Formula & Space group & Case & Method & Remark & Result \\
\hline
LuUO4 & R-3m & - & r2SCAN+U & - & EFG V_zz (Lu) -7.71 ×10²¹ V/m²; asymmetry parameter of the electric field gradient at Lu 0.55; magnitude of C_Q(Lu) 650 MHz; maximum lutetium nuclear quadrupole resonance (NQR) frequency 135 MHz \\
RbCoCl3 & P63/mmc & - & HSE06 & - & calculated VBM–CBM gap 4.3 eV \\
Cu2SbSe3 & C2/m & - & r2SCAN+rVV10 & - & Cu 3d PDOS at E_F (states/eV/Cu atom) 0.48; Sb 5s PDOS at E_F (states/eV/Sb atom) 0.16; Sb 5p PDOS at E_F (states/eV/Sb atom) 0.084; Se 4p PDOS at E_F (states/eV/Se atom) 0.65 \\
In0.25Ga0.75As0.25Sb0.75/In0.25Al0.3125Ga0.4375As0.25Sb0.75, coherently strained to (001)-oriented InAs & - & - & HSE06 + SOC & - & band offset CBM(second layer) − CBM(first layer) 0.332 eV; band offset VBM(first layer) − VBM(second layer) 0.132 eV; calculated band gap of the first layer 0.347 eV; calculated band gap of the second layer 0.811 eV \\
(112) CsSbClF3 surface & No. 121 & Cs termination above 2 Cl, from the bulk band edges & HSE06 & - & surface ionization potential (IP) 6.0 eV \\
Ba5ZrN4F2 & Amm2 & - & r2SCAN & - & effective mass of holes in the b direction 0.93 m0; m*_h,∥c 1.0 m0; m*_h,a 13 m0 \\
NaSc6N2 (sodium scandium nitride) & No. 164 & - & r2SCAN & - & mass density 3.05 g/cm^3; energy relative to competing phases 47 meV/atom; atomization energy per atom 4.80 eV per atom; total DOS at the Fermi energy 0.45 per eV per atom \\
C5H6N2NiO6 & No. 2 & - & r2SCAN+U+rVV10 & - & mean atoms-in-molecules (AIM) basin volume for Ni 8.8 Å³; mean atoms-in-molecules (AIM) basin volume for C 7.6 Å³; mean atoms-in-molecules (AIM) basin volume for O 15.9 Å³; mean atoms-in-molecules (AIM) basin volume for N 11.6 Å³; mean atoms-in-molecules (AIM) basin volume for H 2.6 Å³ \\
CsCl-type ZrRu & - & electron carriers & HSE06 + SOC & - & Seebeck coefficient S at T = 600 K and doping concentration 1e+18 cm⁻³ 9 μV K⁻¹; Seebeck coefficient S at T = 600 K and doping concentration 1e+19 cm⁻³ 9 μV K⁻¹; Seebeck coefficient S at T = 600 K and doping concentration 1e+20 cm⁻³ 9 μV K⁻¹; Seebeck coefficient S at T = 600 K and doping concentration 1e+21 cm⁻³ 8 μV K⁻¹ \\
Y-Hg compound YHg3 & No. 194 & (10-10) facet, thickness t = 11.3 Å & r2SCAN & - & density of states N(E) averaged over approximately E_F ± 0.2 eV 0.642 states/eV per atom \\
calcium titanium sulfide & No. 221 & - & r2SCAN+rVV10 & - & formation energy per atom -1.6 eV per atom \\
Na2AcScSe4 (sodium actinium scandium selenide) & No. 10 & - & mTASK & - & hole eff. mass (directional harmonic avg.) 0.651 m0 \\
NaLiPo & No. 129 & - & r2SCAN shifted to the HSE06 gap + SOC & - & refractive index for 589 nm light polarised normal to the c axis 2.73; refractive index along the c axis at 589 nm 2.78 \\
AgCuAl2Te4 & I-4 & F on Te's site, in the growth that favours it most & r2SCAN+rVV10 with HSE06 band edges & - & energy of formation for net charge +1 with the electron chemical potential at the VBM 1.66 eV; energy of formation for net charge 0 with the electron chemical potential at the VBM 2.97 eV; energy of formation for net charge -1 with the electron chemical potential at the VBM 3.87 eV; energy of formation for net charge -2 with the electron chemical potential at the VBM 5.83 eV; energy of formation for net charge -3 with the electron chemical potential at the VBM 8.14 eV \\
Ti-Ni compound Ti2Ni & No. 139 & - & r2SCAN & - & shear modulus 65.2 GPa; Young's modulus E 171 GPa; ν 0.31; mass density 5.92 g/cm^3; bulk modulus B 152 GPa; universal anisotropy factor A_U 0.39 \\
La6RuZn2 & Amm2 & - & r2SCAN & - & La 5d PDOS at E_F (states/eV/La atom) 1.10; La 4f PDOS at E_F (states/eV/La atom) 0.11; Ru 4d PDOS at E_F (states/eV/Ru atom) 0.37; Zn 3d PDOS at E_F (states/eV/Zn atom) 0.011 \\
BeHgMnSe3 (beryllium mercury manganese selenide) & No. 44 & in the BeHgCdSe3 lattice & r2SCAN+rVV10 & - & magnetic moment per atom 0.8 μB/atom \\
Nd-Cr-Al compound NdCr4Al8 & No. 139 & - & r2SCAN & - & elastic modulus c11 228 GPa; elastic modulus c12 28.9 GPa; elastic modulus c13 41.3 GPa; elastic modulus c33 184 GPa; elastic modulus c44 87.8 GPa; elastic modulus c66 72.0 GPa \\
carbon ditelluride & No. 136 & - & optB88-vdW & - & electron effective mass m* 0.66 m0 \\
calcium metastannate & No. 148 & oxygen-site vacancy & r2SCAN with HSE06 band edges & further charges may be stable & (+2/+1) level relative to the valence band maximum 2.62 eV; (+2/+1) level's depth below the conduction band minimum 2.18 eV; (+1/0) level relative to the valence band maximum 2.88 eV; (+1/0) level's depth below the conduction band minimum 1.91 eV \\
PbCu2F6 (lead copper fluoride) & No. 12 & - & r2SCAN & - & effective mass of holes at an angle of 11° to [10−1] 9.8 m0; effective mass of holes at an angle of 6° to [101] 30 m0 \\
HoRhGe (holmium rhodium germanide) & No. 62 & - & r2SCAN & - & shear modulus 60.8 GPa; Young's modulus E 158 GPa; ν 0.30; mass density 10.3 g/cm^3; bulk modulus B 132 GPa; universal anisotropy factor A_U 0.35 \\
Ag2CdZn3Ga2S8 & No. 1 & cadmium-site indium, at the defect's most favorable μ limit & r2SCAN with HSE06 band edges & - & energy of formation for net charge +1 with the electron chemical potential at the VBM -1.15 eV; energy of formation for net charge -1 with the electron chemical potential at the VBM 3.78 eV \\
Se0.52Ge0.26Te0.22 glass & - & - & r2SCAN+rVV10 & a learned potential made the glass & ρ 4.49 g/cm^3 \\
Bi2Ti4O11 & C2/c & interstitial Ti, in the growth that favours it most & r2SCAN with HSE06 band edges & further charges may be stable & energy of formation for net charge +4 with the electron chemical potential at the VBM -7.27 eV; energy of formation for net charge +2 with the electron chemical potential at the VBM -0.41 eV; energy of formation for net charge +1 with the electron chemical potential at the VBM 2.44 eV; energy of formation for net charge 0 with the electron chemical potential at the VBM 5.36 eV \\
scandium sesquitelluride & No. 70 & sodium interstitial defect & a hydrogen-like model (on r2SCAN+rVV10's band mass) & a hydrogen-like estimate & donor depth below E_c 0.01 eV; ionisation energy of the defect's deepest level with respect to the closer band edge 0.01 eV \\
ZrSnSe4 & Cmc21 & sheet, 1 layer & HSE12s & - & surface electron affinity (EA) 4.0 eV \\
Y4SnPTe2 & No. 10 & tellurium-site iodine (site 1 of 2), site fraction 1/8 & r2SCAN & - & substitution energy 0.7 eV \\
Mg2ZnTeO6 & No. 146 & electron carriers & r2SCAN + SOC & - & maximum PF/τ at 300 K 2.5 ×10¹⁰ W/(m K² s); maximum PF/τ at 600 K 6.9 ×10¹⁰ W/(m K² s); maximum PF/τ at 900 K 12 ×10¹⁰ W/(m K² s) \\
LaCr(AsO4)2 & No. 164 & - & r2SCAN + SOC & - & Cr orbital moment for magnetization along the a axis -0.030 Bohr magnetons \\
Zr-Rh-Al compound Zr2Rh3Al & No. 194 & - & r2SCAN & - & EFG V_zz (Al) -2.16 ×10²¹ V/m²; asymmetry parameter of the electric field gradient at Al 0.00; magnitude of C_Q(Al) 7.67 MHz; maximum aluminum nuclear quadrupole resonance (NQR) frequency 2.30 MHz \\
Ta-Fe-Ru compound Ta3FeRu2 & No. 65 & - & r2SCAN + SOC & - & MAE/V 0.86 MJ/m³; magnetic anisotropy energy (MAE) 0.50 meV per magnetic atom; μ₀H_K 8.0 T; dimensionless magnetic hardness (κ) 3.85; theoretical (BH)_max 15 kJ/m³; spin magnetisation 0.27 T \\